DFT results

Ca2ZnCdAsP (Pm) by HSE06 → volume of the unit cell 285.5 Å³, number of formula units Z 2
La$_{4}$AsN$_{2}$ (Cmcm) by r²SCAN → volume of the unit cell (Z = 4) 644.8 Å³
B3 magnesium telluride by PBE → volume of the unit cell (Z = 4) 274.9 Å³, volume per atom 34.36 Å³
Zr8Ir5RhCo2 (Cm) by SevenNet-l3i5 (machine-learned potential) → volume of the unit cell 579.4 Å³, number of formula units Z 2, volume per atom 18.11 Å³